First-principles data

Compound, Space group, Functional, Result
Cs4AsO3, "P-3m1, trigonal", r2SCAN+rVV10, cell volume V 594.6 Å³; number of atoms in the cell 16
Mn2FeGe, "F-43m, cubic", PET-OMat-S (machine-learned potential), cell volume V 185.9 Å³; number of formula units Z 4
B2 RuAl, "Pm-3m, cubic", DFT-PBEsol, cell volume V 26.72 Å³; number of formula units Z 1
Sr3BiO5, "P21/m, monoclinic", DFT-r2SCAN, cell volume V 619.9 Å³; number of formula units Z 4
AgBiTe2, "P4/mmm, tetragonal", PET-OMAD-S (machine-learned potential), cell volume V (4 atoms) 114.1 Å³
WC-type MoN, -, DFT-PBE, cell volume V 20.38 Å³; number of atoms in the cell 2
CaYGaGeO6, Pc, r2SCAN+rVV10, cell volume V (Z = 2) 212.2 Å³
Sc2GaN3, "P-3m1, trigonal", SevenNet-0 (machine-learned potential), cell volume V (6 atoms) 64.98 Å³; volume per atom 10.83 Å³
MgAlSi, "P4/nmm, tetragonal", DFT-r2SCAN, cell volume V (Z = 2) 106.5 Å³; volume per atom 17.76 Å³
Na5AgGe2S7, "C2/c, monoclinic", DFT-r2SCAN, cell volume V (60 atoms) 1347 Å³
Li4PaU3S8, "R-3m, rhombohedral", DFT-r2SCAN, cell volume V (hexagonal axes) 1004 Å³; number of formula units Z 3; volume per atom 20.92 Å³
MgNb3Ir2NiIn2, "Amm2, orthorhombic", DFT-HSE06, cell volume V 296.2 Å³; number of atoms in the cell 18
YFeS2, "I4122, tetragonal", DFT-r2SCAN, cell volume V 661.1 Å³; number of atoms in the cell 32
CaSn2Cl6, Amm2, r2SCAN+rVV10, cell volume V (18 atoms) 442.3 Å³
CaP, P-62m, r2SCAN+D4, cell volume V (Z = 6) 287.5 Å³
SrCaU2O8, P2/m, MACE-MPA-0 (machine-learned potential), cell volume V 163.7 Å³; number of formula units Z 1
La2CoO4, "Ibam, orthorhombic", r2SCAN+U, cell volume V (28 atoms) 544.0 Å³
ferroelectric LiNbO3, "R3c, rhombohedral", DFT-PBEsol, "cell volume V (hexagonal axes, Z = 6) 315.2 Å³; volume per atom 10.51 Å³"
Hf2Nb3Si4, "P21/c, monoclinic", DFT-r2SCAN, cell volume V (18 atoms) 295.4 Å³
AlN, "F-43m, cubic", PBE+D3, cell volume V (8 atoms) 84.01 Å³; volume per atom 10.50 Å³
AgZn2AlTe4, I-42m, DFT-HSE06, cell volume V 478.1 Å³; number of atoms in the cell 16; volume per atom 29.88 Å³
V2CoPd9, "P4/mmm, tetragonal", PET-OMat-S (machine-learned potential), cell volume V 175.7 Å³; number of atoms in the cell 12
Na2YBiTe4, "P2/m, monoclinic", PET-MAD-S 1.6 (machine-learned potential), cell volume V (Z = 1) 259.2 Å³
YBi3S4Se2, Pm, rVV10, cell volume V 277.3 Å³; number of atoms in the cell 10
PrZn3, "Pnma, orthorhombic", DFT-PBE, cell volume V 320.8 Å³; number of formula units Z 4; volume per atom 20.05 Å³
Ti3Nb2Ru5, P2/m, BLYP, cell volume V 158.2 Å³; number of formula units Z 1
Hf2GeTiO8, "P-42m, tetragonal", DFT-PBEsol, cell volume V (12 atoms) 121.5 Å³
CaLa2Bi2, I4/mmm, DFT-r2SCAN, cell volume V (20 atoms) 704.0 Å³
Ag2HgSe4, I41/a, r2SCAN+SOC, cell volume V 661.9 Å³; number of formula units Z 4
MoSn3As6, "P21, monoclinic", r2SCAN+rVV10, cell volume V 1739 Å³; number of atoms in the cell 80
Sr4Te3, "R-3m, rhombohedral", r2SCAN+rVV10, "cell volume V (hexagonal axes, Z = 3) 862.3 Å³; volume per atom 41.06 Å³"
CaLa2In3, P4/mmm, DFT-r2SCAN, cell volume V (Z = 1) 180.5 Å³; volume per atom 30.08 Å³